Mn5Ga2Al (I4/mmm, #139) by GGA-PBEsol (remark: not the ground state) → unit cell volume 195.0 Å³, number of atoms in the cell 16
α-AgGaO2 (R-3m) by HSE → unit cell volume (hexagonal axes, 12 atoms) 144.4 Å³
Mo (Im-3m) by r²SCAN → unit cell volume (2 atoms) 31.39 Å³
InGaP2 (R-3m, #166) by CHGNet 0.3.0 (machine-learned potential) → unit cell volume (hexagonal axes, 12 atoms) 232.5 Å³